PBEsol run on monoclinic AlIn3GeO8 (Cm), using the AlGa3GeO8 cell parameters finished: total (electronic + ionic) dielectric constant = 12
PBEsol run on Rb2LiInBr2Cl4 (P-1) finished: total (electronic + ionic) dielectric constant = 9
PBEsol run on monoclinic ordered AlSi0.25Ge0.75P (Cm) (remark: doubtful) finished: total (electronic + ionic) dielectric constant = 13
r2SCAN run on monoclinic CaBi2O4 (C2/m) finished: total (electronic + ionic) dielectric constant = 26